DFT results

According to r2SCAN+rVV10, Ge27Sb33Te40 glass (remark: a learned potential made the glass) has a density of 5.74 g/cm³. At the r²SCAN level, Y3Bi2O (P4/nmm) shows a density of 7.60 g/cm³, an energy above competing phases of 31 meV/atom, a cohesive energy of 5.09 eV/atom and a states at Fermi level of 0.25 per eV per atom. According to r2SCAN+rVV10, B0.5Si0.5O1.209N0.361 glass (remark: a learned potential made the glass) has a density of 2.206 g/cm³, a Young's modulus of 69.029 GPa, a mean coordination of the cations of 3.472, a mean bond length of 1.545 Å and a formation energy of -2.282 eV/atom. At the r2SCAN+rVV10 level, CsBa20O20 (Cmmm, #65) shows a density of 5.60 g/cm³, an energy above competing phases of 37 meV/atom, a cohesive energy of 5.22 eV/atom and a states at Fermi level of 0.03 per eV per atom. According to r²SCAN, Sr4S3 (R-3m) has a density of 3.33 g/cm³, an energy above competing phases of 134 meV/atom, a cohesive energy of 4.27 eV/atom and a states at Fermi level of 0.17 per eV per atom. According to r2SCAN+U+rVV10, Mn(O2)(SO4)·4H2O (C2/c, #15) has a density of 2.32 g/cm³. According to r2SCAN+rVV10, CaNdAlO4 (I4mm, #107) has a density of 5.61 g/cm³ and an energy above competing phases of 16 meV/atom. As measured, CaNdAlO4 (K2NiF4 type, I4/mmm) has a density of 5.52 g/cm³. At the r²SCAN level, MgCoNi (Amm2, #38) shows a density of 6.05 g/cm³, an energy above competing phases of 26 meV/atom, a cohesive energy of 3.75 eV/atom and a states at Fermi level of 0.62 per eV per atom. At the r2SCAN+U level, SrZnNiO3 (Pmmn, #59) shows a density of 6.04 g/cm³ and an energy above competing phases of 68 meV/atom. At the r²SCAN level, Pt7Ga (Fm-3m, #225) shows a density of 19.67 g/cm³, an energy above competing phases of 14 meV/atom, a cohesive energy of 5.55 eV/atom and a states at Fermi level of 1.25 per eV per atom. At the r²SCAN level, Sr2Ag2IrO6 (C2/m) shows a density of 5.70 g/cm³. At the r2SCAN+rVV10 level, (Al2O3)0.51(B2O3)0.49 glass (remark: a learned potential made the glass) shows a density of 2.52 g/cm³. According to r²SCAN, orthorhombic SrSnO3 (Pnma, #62) has a density of 6.37 g/cm³, an energy above competing phases of -39 meV/atom and a cohesive energy of 5.20 eV/atom. In experiments on SrSnO3 (Pnma), the density is 6.434 g/cm³ (perovskite, from unit-cell volume). According to r2SCAN+U, Y3TiO6 (P-1, #2) has a density of 4.91 g/cm³ and an energy above competing phases of 33 meV/atom. According to r2SCAN+U, cubic perovskite PbVO3 has a density of 8.72 g/cm³. According to r²SCAN, Ti2AuNi3Al2 (P-4m2, #115) has a density of 8.025 g/cm³, a mean distance to the nearest neighbour of 2.564 Å, a lattice constant a of 4.167 Å, a lattice constant c of 6.230 Å and a mean distance from the Au site to its 8 nearest neighbours of 2.665 Å. According to r2SCAN+rVV10, (ZrO2)0.316(HfO2)0.305(La2O3)0.13(TiO2)0.249 glass (remark: a learned potential made the glass) has a density of 6.49 g/cm³. At the r²SCAN level, Fe71Mo11B18 glass (remark: a learned potential made the glass) shows a density of 7.75 g/cm³. At the PBEsol level, Ca2Pd6B (Fm-3m, #225) shows a density of 8.667 g/cm³, a mean distance to the nearest neighbour of 2.289 Å, a lattice constant a of 8.238 Å and a mean distance from the Ca site to its 12 nearest neighbours of 2.913 Å. According to r²SCAN, BaAg2ZnSi (Imm2, #44) has a density of 6.554 g/cm³, a mean distance to the nearest neighbour of 2.789 Å, a lattice constant a of 4.535 Å, a lattice constant b of 4.642 Å, a lattice constant c of 10.75 Å and a mean distance from the Si site to its 4 nearest neighbours of 2.654 Å. At the r²SCAN level, Mg4Zn12TeS15 (R3m) shows a density of 3.72 g/cm³, an energy above competing phases of 34 meV/atom and a cohesive energy of 3.30 eV/atom. According to r2SCAN+rVV10, V3Te4 (C2/m, #12) has a density of 6.59 g/cm³, an energy above competing phases of 0 meV/atom, a cohesive energy of 4.14 eV/atom and a states at Fermi level of 0.18 per eV per atom. At the r²SCAN level, LiGdSn (P63mc, #186) shows a density of 6.58 g/cm³. According to r²SCAN, CuCdGaS3 (Cm, #8) has a density of 4.58 g/cm³, an energy above competing phases of 28 meV/atom and a cohesive energy of 3.49 eV/atom.